formula & symmetry & case & method & result \\
\hline
Ba$_2$Ca(BO$_3$)$_2$ & C2/m & Ca$_\text{Ba}$ center, under the most favorable growth conditions for the defect & r2SCAN with HSE06 band edges & formation energy with Fermi level in mid gap 0.67 eV \\
NaPbZrVO$_6$ & R3m & - & a fit to the RPA's screening (on r2SCAN's bands) & inverse range of the screening 1.36 Å⁻¹ \\
beta-Bi$_2$O$_3$ & - & - & DFT-r2SCAN & percent change of axes for 1 percent of volume (a) 0.33; percent change of axes for 1 percent of volume (c) 0.34 \\
Y$_2$SiBr$_2$ & R$\bar{3}$m & - & r2SCAN+rVV10 & energy above hull 0.0 meV/atom; cohesive energy 4.90 eV/atom; density 4.26 g/cm³ \\
Pd$_5$Te$_7$ & C2/m & - & DFT-r2SCAN & formation energy -0.25 eV/atom \\
BaSrGe & Pnma & - & DFT-r2SCAN & mean phonon frequency 91 cm-1; Debye temperature of the mean phonon frequency 174 K; widest phonon gap 0 cm-1; zero point energy 16.8 meV/atom; isochoric specific heat at 298 K 0.247 J/(g K) \\
Si$_2$(CN$_2$)N$_2$ & Aea2 & N$_\text{i}$ center, host decomposition products as atomic reservoirs & r2SCAN with HSE06 band edges & formation energy with Fermi level in mid gap 3.75 eV \\
PdAg$_3$ & I4/mmm & - & DFT-r2SCAN & bulk modulus 121 GPa \\